DFT-r2SCAN run on AgGe4As3 [P-43m] finished: computed band gap Eg = 0.00 eV
DFT-HSE06 run on Rb2LiCu3F12 [R-3m] finished: computed band gap Eg = 2.99 eV
DFT-HSE06 run on Cd3MnFe4Ga4S16 [P1] finished: computed band gap Eg = 2.29 eV
r2SCANh run on TlBi16Mg7O48 [Fmmm] finished: computed band gap Eg = 0.00 eV
r2SCAN+rVV10 run on C6H14AgClN2O4 [P21/m] finished: computed band gap Eg = 4.80 eV
r2SCAN+rVV10 run on PaOICl [R3m] finished: computed band gap Eg = 0.00 eV
r2SCAN+rVV10 run on CdAu2Br8 [C2/c] finished: computed band gap Eg = 1.25 eV
PBEsol+D3 run on zincblende HgSe [F-43m], under biaxial strain of +2% in the (110) plane, other dimensions fixed finished: computed band gap Eg = 0.00 eV; vs measured: unstrained HgSe (F-43m): band gap = 0.0 eV (zero-gap material)
HISS run on Ga3Al2N2P3 [Cm], (010) surface, 5.3 Å film finished: computed band gap Eg = 1.81 eV
DFT-r2SCAN run on Pb3Zr2TiO9 [P3m1] finished: computed band gap Eg = 3.21 eV
DFT-HSE06 run on Cr3TiTe8 [R-3m] finished: computed band gap Eg = 0.00 eV
WC run on ordered In0.5Ga0.5As0.25Sb0.75 [Pmm2], biaxially strained by +1% in the (100) plane finished: computed band gap Eg = 0.00 eV
DFT-HSE06 run on Ti6CO2(001) [Pnnm], 17.8 Å thin film finished: computed band gap Eg = 0.00 eV
DFT-r2SCAN run on TiCo5Bi [P6_3mc] finished: computed band gap Eg = 0.00 eV
DFT-HSE06 run on EuC2 [C2/c] (remark: doubtful) finished: computed band gap Eg = 0.26 eV
r2SCAN+D3(BJ) run on SnPt3S2Se6 [Pm], atomically thin sheet, 2-layer stack finished: computed band gap Eg = 0.96 eV